DFT results

At the r²SCAN+D3(BJ) level, an atomically thin sheet of cadmium iodide (R-3m, #166) (2-layer) shows an energy of cleavage of 0.2 J/m^2.
According to r²SCAN+D3(BJ), a sheet of HfTiSe4 (C2/m) (1 layer) has an energy of cleavage of 0.4 J/m^2.
According to HSE06+D3, an atomically thin sheet of O4PtSn (C2/m, #12) (1L) has an energy of cleavage of 0.4 J/m^2.